Computed values

Within r²SCAN with HSE06 band edges, magnesium at the gallium position in ordered Ga1.75Al0.25O3 (P-1) (site 2i at 0.28 0.04 0.04) (remark: further charges may be stable) is found to have a 300 K emission peak width (FWHM) for capture of a CBM electron by the 0 charge state of 0.68 eV. SrLa2Cu2 (P4/mbm) was studied in r²SCAN, where its interband ε2 at 3 eV equals 5.7 and its interband ε2 at 5 eV equals 4.9. CaRuO3 (P6322) was studied in r²SCAN (remark: has imaginary modes; without LO-TO splitting), where its highest Γ-point phonon frequency equals 682 1/cm. Within MACE-MPA-0 (machine-learned potential), HfCo2Cu (P4/mmm) is found to have a bulk modulus K of 181 GPa. PdSc3O6 (R-3) was studied in r²SCAN, where its volume per atom equals 11.9 Å^3/atom. Within r²SCAN, CuRhO2 (P63/mmc) is found to have a theoretical min. direct gap of 1.47 eV. Within r²SCAN+rVV10, glassy SiYAlOx (Si:Y:Al = 52:37:11) (remark: a learned potential made the glass) is found to have an average Born dynamical charge of aluminum of 2.74 e, an average Born dynamical charge of oxygen of -1.88 e, an average Born dynamical charge of silicon of 3.19 e and an average Born dynamical charge of yttrium of 3.65 e. Within MACE-MPA-0+D3(BJ) (machine-learned potential), SbTaO4 (I41/a) is found to have a formation energy of -2.32 eV atom⁻¹. Within r²SCAN, the PdAu7 (114) surface (I4/mmm) is found to have a surface energy per unit area of 0.96 J m⁻². Niobium at the iron position in L12 Ni3Fe (1 in 8) was studied in r²SCAN+rVV10, where its substitution energy equals 0.05 eV. anti-bixbyite Ca3N2 was studied in r²SCAN+rVV10, where its shear modulus μ equals 36 GPa and its modulus of elasticity equals 93 GPa. CsSrH2F (P4/mmm) was studied in r²SCAN, where its volume per atom equals 22.4 Å^3/atom. VW5Ir6 (Immm) was studied in r²SCAN, where its density of states at the Fermi level equals 0.51 per eV per atom. Within r²SCAN+rVV10, Pu2OBr3 (C2/m) is found to have a net magnetization of 0.00 Bohr magnetons per atom. Within evGW0@r²SCAN, C8H2Cl4O4 (C2/m) (at 3 GPa) is found to have a theoretical Eg (direct) of 5.793 eV. F-43m SiGe(110) on R-3c LaAlO3(10-14) was studied in r²SCAN+rVV10 with HSE06 band edges, where its band offset VBM(SiGe) − VBM(LaAlO3) equals 4.91 eV and its band offset CBM(SiGe) − CBM(LaAlO3) equals 0.671 eV. Within r²SCAN+U shifted to the HSE06 gap, Li3VSiO4(CO3) (P21/m) is found to have a principal refractive index at 589 nm (39° from a) of 1.67, a refractive index at 589 nm for light polarized at 3° to b of 1.68 and an index of refraction at 589 nm for light polarized 34° from the c-axis of 1.75. RuSi2 (Cmce) was studied in r²SCAN, where its high-frequency dielectric constant ε∞ (r2SCAN) equals 17.76. Within r²SCAN, Fr2AgScF6 (Fm-3m) is found to have an E_above_hull of 0.0 meV atom⁻¹, a theoretical density of 6.36 g cm⁻³ and a formation energy per atom including spin-orbit coupling of -3.171 eV atom⁻¹. C32H24N6O2 (P-1) was studied in r²SCAN+rVV10, where its effective mass mn* for electrons 11° away from the a axis equals 3.0 m_0, its electron effective mass at 10° from c* equals 4.0 m_0 and its effective mass of electrons (3° from the normal to the a–c plane) equals 19 m_0. Cu3MoTe4 (P-43m) was studied in r²SCAN+rVV10, where its theoretical band-gap energy equals 0.00 eV. Within r²SCAN, the Au4Al (100) surface (P213) (Au-terminated, with Au, Au and Al beneath) is found to have a surface energy per unit area of 0.96 J m⁻². Electrons in 2H-AgInO2 (P63/mmc) was studied in HSE06 + SOC, where its S at carrier concentration 1e+18 cm⁻³ and T = 300 K equals -352 μV/K, its S at carrier concentration 1e+19 cm⁻³ and T = 300 K equals -167 μV/K and its S at carrier concentration 1e+20 cm⁻³ and T = 300 K equals -48 μV/K. Within r²SCAN+rVV10, Re(10-11) [P63/mmc] deposited on ZnSiAs2(110) [I-42d] is found to have a shortest distance across the interface of 2.39 Å and an interfacial dipole of 0.61 eV.